DFT results

[r²SCAN] Cr3Mn3B4 (#38): energy above hull (E_hull) = 35 meV/atom, cohesion energy = 4.82 eV/atom, DOS(E_F) = 0.36 per eV per atom, bare electronic specific heat coefficient γ = 8.5 mJ/(mol K²), density ρ = 6.74 g/cm³
[r2SCAN+rVV10] Sc5MgSb6 (C2/m): energy above hull (E_hull) = 48 meV/atom, cohesion energy = 4.27 eV/atom, DOS(E_F) = 0.21 per eV per atom, bare electronic specific heat coefficient γ = 5.9 mJ/(mol K²), density ρ = 5.34 g/cm³, formation energy with SOC = -0.966 eV/atom
[r²SCAN] Mg3Zr2NbN6 (#12): energy above hull (E_hull) = 52 meV/atom, cohesion energy = 5.76 eV/atom, DOS(E_F) = 0.17 per eV per atom, bare electronic specific heat coefficient γ = 4.8 mJ/(mol K²), density ρ = 5.39 g/cm³
[r²SCAN] Na2ZnF5 (Immm): energy above hull (E_hull) = 19 meV/atom, cohesion energy = 3.47 eV/atom, DOS(E_F) = 0.24 per eV per atom, bare electronic specific heat coefficient γ = 4.56 mJ/(mol K²), density ρ = 3.30 g/cm³
[r²SCAN] ThRhGa (#189): energy above hull (E_hull) = 0.0 meV/atom, cohesion energy = 5.69 eV/atom, DOS(E_F) = 0.59 per eV per atom, bare electronic specific heat coefficient γ = 4.17 mJ/(mol K²), density ρ = 11.02 g/cm³, formation energy with SOC = -0.966 eV/atom
[r²SCAN] FeNi2 (Cmcm): energy above hull (E_hull) = 137 meV/atom, cohesion energy = 4.64 eV/atom, DOS(E_F) = 0.99 per eV per atom, bare electronic specific heat coefficient γ = 7.02 mJ/(mol K²), density ρ = 8.71 g/cm³ [measured: FeNi2 (awaruite, Pm-3m): density 8.1 g/cm³ (natural mineral, specific gravity, minor Co, S and SiO2)]
[r²SCAN] Ni2PtZn2 (#12): energy above hull (E_hull) = 98 meV/atom, cohesion energy = 3.85 eV/atom, DOS(E_F) = 0.66 per eV per atom, bare electronic specific heat coefficient γ = 7.80 mJ/(mol K²), density ρ = 11.78 g/cm³, formation energy with SOC = -0.258 eV/atom
[r²SCAN] Sc4PtCu3 (#166): energy above hull (E_hull) = 0.0 meV/atom, cohesion energy = 4.74 eV/atom, DOS(E_F) = 0.62 per eV per atom, bare electronic specific heat coefficient γ = 11.68 mJ/(mol K²), density ρ = 6.86 g/cm³, formation energy with SOC = -0.559 eV/atom
[r2SCAN+rVV10] AgGa2Te4 (P-42m): energy above hull (E_hull) = 47 meV/atom, cohesion energy = 3.02 eV/atom, DOS(E_F) = 0.43 per eV per atom, bare electronic specific heat coefficient γ = 7.14 mJ/(mol K²), density ρ = 5.82 g/cm³, formation energy with SOC = -0.265 eV/atom
[r²SCAN] Ba2MgAg3As4 (#115): energy above hull (E_hull) = 41 meV/atom, cohesion energy = 3.28 eV/atom, DOS(E_F) = 0.16 per eV per atom, bare electronic specific heat coefficient γ = 3.9 mJ/(mol K²), density ρ = 6.46 g/cm³
[r²SCAN] Ag4F3 (Amm2): energy above hull (E_hull) = 72 meV/atom, cohesion energy = 2.98 eV/atom, DOS(E_F) = 0.24 per eV per atom, bare electronic specific heat coefficient γ = 3.99 mJ/(mol K²), density ρ = 7.98 g/cm³
[r²SCAN] Nb2VRu5B2 (#127): energy above hull (E_hull) = 0.0 meV/atom, cohesion energy = 6.69 eV/atom, DOS(E_F) = 0.23 per eV per atom, bare electronic specific heat coefficient γ = 5.3 mJ/(mol K²), density ρ = 9.96 g/cm³
[r²SCAN] CaCu3Zn2 (Cmcm): energy above hull (E_hull) = 43 meV/atom, cohesion energy = 2.94 eV/atom, DOS(E_F) = 0.41 per eV per atom, bare electronic specific heat coefficient γ = 5.88 mJ/(mol K²), density ρ = 6.09 g/cm³
[r²SCAN] TaOs3Be8 (#156): energy above hull (E_hull) = 0.0 meV/atom, cohesion energy = 5.62 eV/atom, DOS(E_F) = 0.22 per eV per atom, bare electronic specific heat coefficient γ = 6.2 mJ/(mol K²), density ρ = 11.46 g/cm³, formation energy with SOC = -0.399 eV/atom
[r²SCAN] PrMg2Cu9 (#194): energy above hull (E_hull) = 0.0 meV/atom, DOS(E_F) = 0.37 per eV per atom, bare electronic specific heat coefficient γ = 10.6 mJ/(mol K²), density ρ = 7.21 g/cm³
[r²SCAN] PaNp5S6 (#12): energy above hull (E_hull) = 2 meV/atom, cohesion energy = 5.84 eV/atom, DOS(E_F) = 0.61 per eV per atom, bare electronic specific heat coefficient γ = 17.3 mJ/(mol K²), density ρ = 10.05 g/cm³, formation energy with SOC = -1.949 eV/atom